{"compound": "Ti3Ni2Si3Ge", "space_group": "Cm", "method": "DFT-HSE06", "volume of the unit cell (Z = 2) [Å³]": 245.8}